DFT results

Compound; Symmetry; Method; Remark; Result
ordered Zr0.5Ti0.5N; R-3m; PET-MAD-S 1.6 (machine-learned potential); -; "volume of the conventional unit cell (hexagonal axes) 130.2 Å³; number of atoms in the cell 12"
AuHgCd2; I4/mmm; r2SCAN; -; "unit cell volume 165.8 Å³; number of formula units Z 2; volume per atom 20.72 Å³"
SnAg3; P6_3/mmc; PBEsol; -; "unit-cell volume 144.2 Å³; number of atoms in the cell 8"
CoCuKO3; C2/c; r2SCAN; -; "unit cell volume 331.0 Å³; number of formula units Z 4"
AlLu; Cmcm; r2SCAN+rVV10; -; cell volume V (8 atoms) 176.9 Å³
Au2Mg2Ba; I4/mmm; MACE-MPA-0 (machine-learned potential); -; unit cell volume (10 atoms) 258.4 Å³
Zr2HfCN2; Imm2; r2SCAN+rVV10; -; cell volume V (12 atoms) 145.9 Å³
CuCrMg14; P-6m2; r2SCAN; -; "conventional cell volume 336.0 Å³; number of formula units Z 1; volume per atom 21.00 Å³"
In2Al2GaSb5; C2; PET-OMat-S (machine-learned potential); -; "unit cell volume 650.4 Å³; number of formula units Z 2"
RbReO4; I41/a; HSE06; -; "unit cell volume 472.7 Å³; number of formula units Z 4"
B4 MgSe; -; PBEsol; -; "unit cell volume 104.6 Å³; number of formula units Z 2"
SnGeO4; P21/c; PBE; -; unit cell volume (12 atoms) 133.5 Å³
Cu2HPTe4; P1; SevenNet-0 (machine-learned potential); -; "unit cell volume 200.2 Å³; number of formula units Z 1"
CsN3; P4/mmm; SevenNet-l3i5+D3(BJ) (machine-learned potential); -; "unit cell volume 91.26 Å³; number of atoms in the cell 4"
VS2; R-3m; LDA; -; unit-cell volume (hexagonal axes, Z = 3) 145.1 Å³
LiPt2Y; I4/mmm; BEEF-vdW; -; "unit cell volume 146.2 Å³; number of formula units Z 2; volume per atom 18.28 Å³"
GaInPAs; P-4m2; PBEsol; -; "cell volume 191.7 Å³; number of atoms in the cell 8; volume per atom 23.96 Å³"
Nb5Ge; Cmmm; PET-OMat-S (machine-learned potential); -; "volume of the conventional unit cell 213.4 Å³; number of formula units Z 2"
U2CoSb4; P-4m2; r2SCAN+rVV10; -; "unit cell volume 172.2 Å³; number of formula units Z 1; volume per atom 24.60 Å³"
NbU2; P6/mmm; OFR2; -; "conventional cell volume 55.94 Å³; number of formula units Z 1"
Ni2PdCu3P6; R-3; mBEEF; -; cell volume (hexagonal axes, 36 atoms) 496.1 Å³
In2GaZnAu4Eu2; C222; SOGGA; -; "volume of the unit cell 428.7 Å³; number of formula units Z 2; volume per atom 21.44 Å³"
PrPt2H2; P6/mmm; r2SCAN; -; "unit cell volume (Z = 1) 69.50 Å³; volume per atom 13.90 Å³"
Au8Ta; I4/mmm; r2SCAN; -; "cell volume (18 atoms) 320.0 Å³; volume per atom 17.78 Å³"
tetragonal BaO2; -; r2SCAN; -; unit-cell volume (6 atoms) 99.51 Å³
BaBiMnFeO5; P4/nmm; r2SCAN; -; unit cell volume (Z = 2) 243.4 Å³
Sc2Ti2B5C; P-3m1; r2SCAN; -; "volume of the unit cell (Z = 2) 206.6 Å³; volume per atom 10.33 Å³"
Ba2MoO4; I4/mmm; r2SCAN; -; "unit cell volume (Z = 2) 219.7 Å³; volume per atom 15.69 Å³"
MnLi2O2; Immm; PBEsol; "not the ground state; doubtful: the run may have ended in a false, metastable or unconverged electronic or spin state"; "volume of the conventional unit cell 95.94 Å³; number of atoms in the cell 10; volume per atom 9.594 Å³"
In2Co2Si3; P-3m1; r2SCAN; -; "unit cell volume 1242 Å³; number of formula units Z 11; volume per atom 16.13 Å³"
Ba5N2SeS; Cm; PBEsol; -; "volume of the unit cell 526.5 Å³; number of formula units Z 2"
Pt3Ta5; Cmmm; HSE03; -; "volume of the unit cell 267.6 Å³; number of atoms in the cell 16"